Computed values

* Pd7Sn3 (space group C2/m): r2SCAN meta-GGA distance to the convex hull 33 meV per atom, E_coh per atom 4.33 eV/atom, electronic density of states at the Fermi level N(E_F) 0.45 per eV per atom, unrenormalized Sommerfeld coefficient γ_0 10.5 mJ/(mol K²), mass per unit volume 11.07 g cm⁻³, heat of formation with spin-orbit effects included -0.477 eV/atom